Task: estimate the DFT-r2SCAN result for ordered La₃Ga₀.₅Al₀.₅ in I4/mmm.
Answer: PDOS(E_F) of lanthanum 5d orbitals per eV per atom of La 0.77, PDOS(E_F) of lanthanum 4f orbitals per eV per atom of La 0.13, PDOS(E_F) of gallium 4s orbitals per eV per atom of Ga 0.036, PDOS(E_F) of gallium 4p orbitals per eV per atom of Ga 0.69 and PDOS(E_F) of aluminum 3p orbitals per eV per atom of Al 0.68